1. Cu7 Si1 in Fm-3m, #225, +1% axial strain along [110] at fixed cross-section: r2SCAN meta-GGA mean distance to the nearest neighbour 2.534 Å, shortest distance from Si to its first shell of neighbours 2.534 Å, longest distance from Si to its first shell of neighbours 2.560 Å
2. C1 Cu1 Ir1 Sr2 in P4/mmm, #123: HSE06 hybrid DFT (remark: doubtful: it includes the strain energy of another functional's geometry) formation energy -0.13 eV per atom